DFT results

## Sr2TaO3N [Immm]
HSE06 results
electronic contribution to the dielectric constant: 4.86
optical index n: 2.20
Δn: 0.436
reflectivity below the band gap: 0.141
electronic polarizability αe: 13.8 Å³ per formula unit